DFT results

Mn5O8 (100) (space group No. 12), Mn-terminated, with 4 O beneath
functional: r²SCAN+U
Mn surface-atom displacement along the outward normal, referenced to the slab center: -0.51 Å

AgInO(SO4) (space group No. 15), (100) surface, O-terminated, with O and AgInOS beneath
functional: DFT (r2SCAN)
O surface-atom displacement along the outward normal, referenced to the slab center: -0.19 Å

WRu3 (space group P63/mmc), (10-11) surface, ending in 2 Ru over WRu
functional: DFT (r2SCAN)
Ru surface-atom displacement along the outward normal, referenced to the slab center: -0.13 Å

Yb2MgS4 thiospinel (110), terminated by a half layer of YbS2, with YbMgS2 beneath
functional: DFT (r2SCAN)
S surface-atom displacement along the outward normal, referenced to the slab center: 0.03 Å
Yb surface-atom displacement along the outward normal, referenced to the slab center: -0.18 Å

akimotoite (MgSiO3) (space group R-3), (10-11) surface, ending in O over Si
functional: DFT (r2SCAN)
O surface-atom displacement along the outward normal, referenced to the slab center: 0.21 Å

Ta10Ga6C (space group P-31m), (10-11) surface, ending in half a plane of Ta2C over TaGa
functional: DFT (r2SCAN)
C surface-atom displacement along the outward normal, referenced to the slab center: -0.31 Å

Y2MnSe4 (110) (space group No. 227), terminated by a half layer of YSe2, with YMnSe2 beneath
functional: r²SCAN+rVV10
Y surface-atom displacement along the outward normal, referenced to the slab center: -0.41 Å

Ca6Te5Se (space group C2/m), (010) surface, ending in Ca2Te2 over Ca2TeSe
functional: r²SCAN+rVV10
Ca surface-atom displacement along the outward normal, referenced to the slab center: -0.21 Å
Te surface-atom displacement along the outward normal, referenced to the slab center: 0.08 Å

Hf5NbC6 (131) (space group No. 12), Hf5NbC6-terminated, with Hf5NbC6 beneath
functional: DFT (r2SCAN)
C surface-atom displacement along the outward normal, referenced to the slab center: -0.01 Å
Hf surface-atom displacement along the outward normal, referenced to the slab center: -0.08 Å
Nb surface-atom displacement along the outward normal, referenced to the slab center: -0.19 Å

SrPt2Sb2 (100) (space group No. 129), SrPt2Sb2-terminated, with SrPt2Sb2 beneath
functional: DFT (r2SCAN)
Sr surface-atom displacement along the outward normal, referenced to the slab center: -0.17 Å
Sb surface-atom displacement along the outward normal, referenced to the slab center: 0.21 Å

YNi3Al9 (10-10) (space group No. 155), Al-terminated, with Y2Ni6Al16 beneath
functional: DFT (r2SCAN)
Al surface-atom displacement along the outward normal, referenced to the slab center: -0.02 Å

BiRhGeO6 (space group P-31c), (10-10) surface, ending in Ge (out of RhGe) over half a plane of O, half a plane of O, Rh (out of RhGe) and Bi2O4
functional: DFT (r2SCAN)
Ge surface-atom displacement along the outward normal, referenced to the slab center: -0.40 Å

BiCu2O4 (110) (space group No. 88), terminated by a half layer of Bi, with O beneath
functional: DFT (r2SCAN)
Bi surface-atom displacement along the outward normal, referenced to the slab center: -0.23 Å

Ag2RuF8 (100) (space group No. 12), F-terminated, with Ag beneath
functional: DFT (r2SCAN)
F surface-atom displacement along the outward normal, referenced to the slab center: 0.04 Å

MgZnSe2 (space group Pmn21), (100) surface, ending in MgZnSe2 over MgZnSe2
functional: r²SCAN+rVV10
Mg surface-atom displacement along the outward normal, referenced to the slab center: -0.35 Å
Zn surface-atom displacement along the outward normal, referenced to the slab center: -0.52 Å

Ba3CdTa2O9 (space group P-3m1), (0001) surface, ending in half a plane of Cd over Ba
functional: DFT (r2SCAN)
Cd surface-atom displacement along the outward normal, referenced to the slab center: -0.30 Å